First-principles data

Compound & Space group & Theory & Cell volume per atom [Å3/atom] \\
\hline
Hf2TaO5N & P21/c & DFT-r2SCAN & 11.3 \\